{"formula": "Br6CaLiY", "sg": "#163", "case": "point defect V_Br", "xc": "r2SCAN+rVV10 with HSE06 band edges", "transition level above valence band (+1/0) [eV]": 4.05, "transition level below conduction band (+1/0) [eV]": 1.17, "transition level above valence band (0/-1) [eV]": 4.79, "transition level below conduction band (0/-1) [eV]": 0.42}
{"formula": "BaO6WZr", "sg": "#163", "xc": "DFT-r2SCAN", "strongest infrared line [cm-1]": 416, "strongest infrared line's intensity [km/mol]": 4021, "total infrared intensity [km/mol]": 9973, "highest polar longitudinal frequency [cm-1]": 717}
{"formula": "rock-salt BaO", "xc": "DFT-HSE06", "computed band gap [eV]": 3.3, "experimental value": "band gap 4.2 eV (single crystal)"}
{"formula": "BiFTe", "sg": "#186", "xc": "DFT-PBEsol", "lowest optical phonon at the zone centre (negative if imaginary) [cm⁻¹]": 11.73, "mean electronic relative permittivity": 9.521, "lattice thermal conductivity along the c axis at 300 K [W/(m K)]": 0.603, "long-wavelength refractive index (mean over directions)": 3.086}
{"formula": "Mg3O6W", "sg": "#148", "xc": "DFT-r2SCAN", "volume [Å³ per atom]": 11}
{"formula": "Co2NiTa", "sg": "#123", "xc": "DFT-r2SCAN", "states at Fermi level with spin-orbit coupling [per eV per atom]": 0.26, "cohesive energy with spin-orbit coupling [eV/atom]": 5.51}
{"formula": "In2Zn", "sg": "#65", "case": "constrained to the MgIn2 lattice", "xc": "rev-vdW-DF2", "density of states within about 0.2 eV of the Fermi level [states/eV per atom]": 0.435}
{"formula": "Ta6WRu3", "sg": "P21/m", "xc": "DFT-r2SCAN", "states at Fermi level with spin-orbit coupling [per eV per atom]": 0.32, "cohesive energy with spin-orbit coupling [eV/atom]": 7.44}